Li2HoBiS4 [P2/m]
functional: HSE06
remark: 4f levels left out
theoretical band gap: 2.7 eV

Zr2Br3Cl3 [Pm]
functional: r2SCAN+rVV10
theoretical band gap: 0.3 eV

Zn7Se6Te [R3m]
functional: vdW-DF
theoretical band gap: 0.7 eV

GaIn2LiI4 [P2/m]
functional: r2SCAN+rVV10
theoretical band gap: 1.1 eV